Compound & Space group & Case & Functional & Remark & Result \\
\hline
MoPt2-type VPt2 & Immm & - & PET-MAD-S 1.6 (machine-learned potential) & - & shear modulus (Hill average) 100.3 GPa; Young's modulus (Hill average) 261.1 GPa; Poisson's ratio (Hill average) 0.301; longitudinal speed of sound in a polycrystal 4.565 km/s; transverse speed of sound in a polycrystal 2.434 km/s; elastic Debye temperature 332.6 K \\
Pr2Hf2O5S2 & I4/mmm & - & MACE-MPA-0 (machine-learned potential) & - & shear modulus (Hill average) 51.40 GPa; Young's modulus (Hill average) 136.2 GPa; elastic constant C11 217.2 GPa; elastic constant C12 82.20 GPa; elastic constant C13 96.97 GPa; elastic constant C33 181.7 GPa \\
Ti3Te2Se & R32 & - & HSE06 & - & shear modulus (Hill average) 71.90 GPa; Young's modulus (Hill average) 177.0 GPa; elastic constant C11 162.4 GPa; elastic constant C12 64.27 GPa; elastic constant C13 76.15 GPa; elastic constant C33 251.1 GPa \\
Ca6CuAu2Bi3 & Immm & - & PET-OMat-S (machine-learned potential) & - & shear modulus (Hill average) 21.11 GPa; Young's modulus (Hill average) 53.33 GPa; highest zone-centre vibration of the computed cell 180.3 cm⁻¹; energy of mixing from Ca2AuBi and Ca2CuBi in the Fm-3m structure 0.323 meV/atom; Poisson's ratio (Hill average) 0.263; longitudinal speed of sound in a polycrystal 3.145 km/s \\
MoTi3N4 & Pmmm & - & MACE-MPA-0 (machine-learned potential) & - & shear modulus (Hill average) 122.1 GPa; Young's modulus (Hill average) 320.8 GPa; Poisson's ratio (Hill average) 0.314; longitudinal speed of sound in a polycrystal 8.411 km/s; transverse speed of sound in a polycrystal 4.381 km/s; elastic Debye temperature 685.6 K \\
Y2AuCd & Fm-3m & - & PET-MAD-S 1.6 (machine-learned potential) & - & shear modulus (Hill average) 26.61 GPa; Young's modulus (Hill average) 70.88 GPa; elastic constant C11 95.57 GPa; elastic constant C12 57.40 GPa; elastic constant C44 33.25 GPa; Poisson's ratio (Hill average) 0.332 \\
TlMgAlCl6 & P312 & - & PBEsol & - & shear modulus (Hill average) 9.94 GPa; Young's modulus (Hill average) 26.13 GPa; elastic constant C11 47.85 GPa; elastic constant C12 21.05 GPa; elastic constant C13 15.45 GPa \\
Cd3ZnSeTe3 & P3m1 & - & Stillinger-Weber (force field) & - & shear modulus (Hill average) 22.17 GPa; Young's modulus (Hill average) 57.64 GPa; elastic constant C11 81.88 GPa; elastic constant C12 34.59 GPa; elastic constant C13 29.87 GPa; elastic constant C33 79.66 GPa \\
La2Pt5Si2 & P4/mmm & - & PET-OMat-S (machine-learned potential) & - & shear modulus (Hill average) 26.45 GPa; Young's modulus (Hill average) 74.10 GPa; elastic constant C11 168.6 GPa; elastic constant C12 75.03 GPa; elastic constant C13 117.5 GPa; elastic constant C33 193.1 GPa \\
CuTa2O6 & P-1 & - & MACE-MPA-0 (machine-learned potential) & not the ground state & shear modulus (Hill average) 49.17 GPa; Young's modulus (Hill average) 124.8 GPa; Poisson's ratio (Hill average) 0.269; longitudinal speed of sound in a polycrystal 4.568 km/s; transverse speed of sound in a polycrystal 2.567 km/s; elastic Debye temperature 362.6 K \\
Ca2CdPSb & Cmc21 & - & PET-OMAD-S (machine-learned potential) & - & shear modulus (Hill average) 28.04 GPa; Young's modulus (Hill average) 69.57 GPa; highest zone-centre vibration of the computed cell 265.4 cm⁻¹; Poisson's ratio (Hill average) 0.241; longitudinal speed of sound in a polycrystal 4.301 km/s; transverse speed of sound in a polycrystal 2.514 km/s \\
Pb2SnS3 & Immm & started as Immm & SevenNet-0 (machine-learned potential) & - & shear modulus (Hill average) 21.04 GPa; Young's modulus (Hill average) 55.31 GPa; Poisson's ratio (Hill average) 0.315; longitudinal speed of sound in a polycrystal 3.432 km/s; transverse speed of sound in a polycrystal 1.785 km/s; elastic Debye temperature 199.8 K \\
Ga4BP4Sb & R3m & - & MACE-MPA-0 (machine-learned potential) & - & shear modulus (Hill average) 29.68 GPa; Young's modulus (Hill average) 78.63 GPa; elastic constant C11 103.9 GPa; elastic constant C12 47.44 GPa; elastic constant C13 58.51 GPa; elastic constant C33 151.8 GPa \\
MgCdZn2Te3Se & Cm & - & PET-OMAD-S (machine-learned potential) & - & shear modulus (Hill average) 17.44 GPa; Young's modulus (Hill average) 46.31 GPa; highest zone-centre vibration of the computed cell 279.4 cm⁻¹; energy of mixing from MgCdZn2Te4 and MgCdZn2Se4 in the I-42m structure 8.845 meV/atom; Poisson's ratio (Hill average) 0.328; longitudinal speed of sound in a polycrystal 3.621 km/s \\
RuAl5Cu2 & P-6m2 & - & PET-OMat-S (machine-learned potential) & - & shear modulus (Hill average) 22.16 GPa; Young's modulus (Hill average) 62.04 GPa; elastic constant C11 179.3 GPa; elastic constant C12 94.35 GPa; elastic constant C13 68.37 GPa; elastic constant C33 130.7 GPa \\
YCoSi & P4/nmm & - & PET-OMat-S (machine-learned potential) & - & shear modulus (Hill average) 55.86 GPa; Young's modulus (Hill average) 138.8 GPa; elastic constant C11 182.7 GPa; elastic constant C12 49.64 GPa; elastic constant C13 67.21 GPa; elastic constant C33 100.1 GPa \\
SrSi2 & P63/mmc & - & PET-OMat-S (machine-learned potential) & - & shear modulus (Hill average) 28.06 GPa; Young's modulus (Hill average) 71.34 GPa; energy relative to the I41/amd structure 32.29 meV/atom; Poisson's ratio (Hill average) 0.271; longitudinal speed of sound in a polycrystal 5.139 km/s; transverse speed of sound in a polycrystal 2.879 km/s \\
LiCd2GaS4 & I-42m & - & MACE-MPA-0+D3(BJ) (machine-learned potential) & - & shear modulus (Hill average) 18.49 GPa; Young's modulus (Hill average) 49.49 GPa; elastic constant C11 66.05 GPa; elastic constant C12 41.30 GPa; elastic constant C13 45.16 GPa; elastic constant C33 63.47 GPa \\
Au2Cu3 & R-3m & - & EAM (force field) & - & shear modulus (Hill average) 36.03 GPa; Young's modulus (Hill average) 99.01 GPa; elastic constant C11 193.3 GPa; elastic constant C12 106.6 GPa; elastic constant C13 95.08 GPa; elastic constant C33 200.4 GPa \\
CaAuSb & P63mc & - & PET-OMat-S (machine-learned potential) & - & shear modulus (Hill average) 24.02 GPa; Young's modulus (Hill average) 61.29 GPa; elastic constant C11 114.9 GPa; elastic constant C12 64.17 GPa; elastic constant C13 26.07 GPa; elastic constant C33 37.24 GPa \\
MgZrIrTl & F-43m & - & PET-MAD-S 1.6 (machine-learned potential) & - & shear modulus (Hill average) 32.18 GPa; Young's modulus (Hill average) 88.41 GPa; elastic constant C11 134.9 GPa; elastic constant C12 107.6 GPa; elastic constant C44 56.46 GPa; Poisson's ratio (Hill average) 0.374 \\
Cs2KLa3Te3Se3 & P1 & - & PET-MAD-S 1.6 (machine-learned potential) & - & shear modulus (Hill average) 17.14 GPa; Young's modulus (Hill average) 43.03 GPa; highest zone-centre vibration of the computed cell 148.0 cm⁻¹; energy of mixing from Cs2KLa3Te6 and Cs2KLa3Se6 in the C2/m structure 3.898 meV/atom; Poisson's ratio (Hill average) 0.256; longitudinal speed of sound in a polycrystal 3.290 km/s \\
VCoGe2 & P4/nmm & - & SevenNet-0 (machine-learned potential) & doubtful: it relaxed to a cell whose proportions differ from the given one's by over 8% & shear modulus (Hill average) 26.52 GPa; Young's modulus (Hill average) 74.68 GPa; elastic constant C11 171.1 GPa; elastic constant C12 151.3 GPa; elastic constant C13 109.5 GPa; elastic constant C33 152.7 GPa \\
MgCu2SiS2TeSe & Cm & - & PBEsol & - & shear modulus (Hill average) 24.75 GPa; Young's modulus (Hill average) 66.32 GPa; highest zone-centre vibration of the computed cell 446.6 cm⁻¹; energy of mixing from MgCu2SiS2Se2 and MgCu2SiS2Te2 in the Fmm2 structure 3.244 meV/atom; Poisson's ratio (Hill average) 0.340; longitudinal speed of sound in a polycrystal 4.781 km/s \\
TaVW2 & P2/m & - & SevenNet-0 (machine-learned potential) & - & shear modulus (Hill average) 45.01 GPa; Young's modulus (Hill average) 127.3 GPa; Poisson's ratio (Hill average) 0.414; longitudinal speed of sound in a polycrystal 4.451 km/s; transverse speed of sound in a polycrystal 1.705 km/s; elastic Debye temperature 228.1 K \\
HgZn3S3Se & P3m1 & - & Stillinger-Weber (force field) & - & shear modulus (Hill average) 29.58 GPa; Young's modulus (Hill average) 79.18 GPa; elastic constant C11 120.7 GPa; elastic constant C12 61.26 GPa; elastic constant C13 59.36 GPa; elastic constant C33 134.4 GPa \\
Nb4AlC2As & P-6m2 & - & SevenNet-0 (machine-learned potential) & - & shear modulus (Hill average) 60.47 GPa; Young's modulus (Hill average) 162.3 GPa; elastic constant C11 240.2 GPa; elastic constant C12 131.1 GPa; elastic constant C13 131.2 GPa; elastic constant C33 273.9 GPa \\
KAgCl3 & C2/c & - & PET-OMat-S (machine-learned potential) & doubtful: it relaxed to a cell whose proportions differ from the given one's by over 8% & shear modulus (Hill average) 4.76 GPa; Young's modulus (Hill average) 12.51 GPa; energy relative to the R-3c structure 1.73 meV/atom; Poisson's ratio (Hill average) 0.316; longitudinal speed of sound in a polycrystal 2.554 km/s; transverse speed of sound in a polycrystal 1.325 km/s \\
NaAgSe & Cmme & - & SevenNet-0 (machine-learned potential) & doubtful: it relaxed to a cell whose proportions differ from the given one's by over 8% & shear modulus (Hill average) 4.98 GPa; Young's modulus (Hill average) 13.85 GPa; Poisson's ratio (Hill average) 0.391; longitudinal speed of sound in a polycrystal 2.606 km/s; transverse speed of sound in a polycrystal 1.104 km/s; elastic Debye temperature 121.8 K \\
Cu7Ga & Fm-3m & - & vdW-DF3-opt1 & - & shear modulus (Hill average) 59.84 GPa; Young's modulus (Hill average) 159.7 GPa; elastic constant C11 204.3 GPa; elastic constant C12 139.5 GPa; elastic constant C44 90.13 GPa; Poisson's ratio (Hill average) 0.335 \\
Nb5W4Co & P4/mmm & - & SevenNet-l3i5 (machine-learned potential) & not the ground state & shear modulus (Hill average) 47.19 GPa; Young's modulus (Hill average) 132.5 GPa; elastic constant C11 283.7 GPa; elastic constant C12 203.8 GPa; elastic constant C13 200.7 GPa; elastic constant C33 285.4 GPa \\
Fe7Co & I4/mmm & - & SevenNet-0 (machine-learned potential) & - & shear modulus (Hill average) 45.82 GPa; Young's modulus (Hill average) 118.3 GPa; elastic constant C11 235.2 GPa; elastic constant C12 -10.64 GPa; elastic constant C13 75.84 GPa; elastic constant C33 108.1 GPa \\